Computed values

Q: What does r2SCAN meta-GGA give for Y2SiO5 (yttrium orthosilicate) in P21/c, #14?
A: The mass-specific heat capacity at room temperature is 0.509 J/g·K.

Q: What does r²SCAN + SOC give for hole transport in KPrPdO3 in C2/m, #12 (remark: The undoped crystal's own electrons and holes change the coefficient by 10 μV/K or more up to 10¹⁸ per cm³ at 600 K and up to 10²⁰ at 900 K, and the second set's often at heavier doping and lower temperature too. Those values, of which some even have their sign reversed, hang on the gap, and on giving electrons and holes the same relaxation time. r2SCAN usually makes a gap too narrow. In the DFT code and without spin-orbit coupling, HSE06 gives these bands a gap of 2.33 eV)?
A: The (PF/τ)_max (300 K) is 26 ×10¹⁰ W/(m K² s), the (PF/τ)_max (600 K) is 36 ×10¹⁰ W/(m K² s) and the (PF/τ)_max (900 K) is 40 ×10¹⁰ W/(m K² s).